- W3VSe4Te4 in Pmm2: r2SCAN+rVV10 unit cell volume (Z = 1) 278.3 Å³
- RbGeBr3 in P212121: r2SCAN+rVV10 unit cell volume (20 atoms) 649.8 Å³
- monoclinic BaAgCuSiTe4 in Cc: r2SCAN conventional cell volume 1019 Å³, number of atoms in the cell 32, volume per atom 31.85 Å³
- monoclinic Sr2Bi2O2Se3 in C2/m: r2SCAN cell volume (18 atoms) 446.2 Å³
- orthorhombic intermetallic La2Cu4ZnHg3 in C222: PET-OMat-S (machine-learned potential) volume of the unit cell 416.2 Å³, number of atoms in the cell 20
- trigonal intermetallic CoPdAg2In in P3m1: PBEsol cell volume V 87.51 Å³, number of formula units Z 1
- CoPtCu in Imm2: r2SCAN unit cell volume 77.04 Å³, number of formula units Z 2
- hexagonal WPF in P-6m2: LDA unit cell volume (Z = 2) 84.57 Å³
- trigonal NaAgGeF6 in P321: HSE06 conventional cell volume 408.8 Å³, number of formula units Z 3
- hexagonal intermetallic MoAl5 in P-62m: LDA volume of the conventional unit cell (Z = 1) 89.93 Å³, volume per atom 14.99 Å³
- inverse perovskite La3InO: r2SCAN+rVV10 cell volume (Z = 1) 129.9 Å³
- PdNiSi2 in P21: MACE-MPA-0 (machine-learned potential) unit cell volume (Z = 2) 101.5 Å³, volume per atom 12.68 Å³
- orthorhombic LiAgF2 (lithium silver fluoride) in Pmma: r2SCAN unit cell volume 104.8 Å³, number of formula units Z 2
- hexagonal Mg3N2 (magnesium nitride) in P63/mmc: r2SCAN unit cell volume 125.1 Å³, number of formula units Z 2
- orthorhombic KNiSnO4 (potassium nickel tin oxide) in Pnma: PBE+U unit cell volume 448.3 Å³, number of atoms in the cell 28
- YAg3PdO4 in P1: r2SCAN cell volume (Z = 6) 828.9 Å³, volume per atom 15.35 Å³
- triclinic Li3RhH(C6H3O3N)(C6H4O3N)3·4H2O in P1: r2SCAN+D4 cell volume V (72 atoms) 673.2 Å³, volume per atom 9.350 Å³
- hexagonal CaCdAsBr in P-6m2: PET-OMAD-S (machine-learned potential) unit cell volume (4 atoms) 119.4 Å³
- cubic Na3P (sodium phosphide) in P213: r2SCAN unit-cell volume (16 atoms) 336.2 Å³
- Bi2CuRuO6 in P21/c: r2SCAN cell volume V 248.6 Å³, number of atoms in the cell 20
- Sr3Au2In9 in Immm: r2SCAN unit cell volume 736.4 Å³, number of formula units Z 2
- tetragonal intermetallic Ta2CoZn in P4/mmm: HSE06 volume of the unit cell (4 atoms) 59.57 Å³
- rhombohedral GeSi6C in R3m: GFN1-xTB (tight binding) cell volume V (hexagonal axes, 24 atoms) 476.8 Å³
- triclinic K2In2I5Br in P1: HSE06 conventional cell volume 444.1 Å³, number of atoms in the cell 10